We ran DFT (r2SCAN) on RhYZr in Pmmn, orthorhombic and found that its permittivity at 633 nm (ε1) is -4.3 and its permittivity at 633 nm (ε2) is 19.
When Au3BaMg2 in Cmcm, orthorhombic is calculated with DFT (r2SCAN), the permittivity at 633 nm (ε1) is -9.5 and the permittivity at 633 nm (ε2) is 14.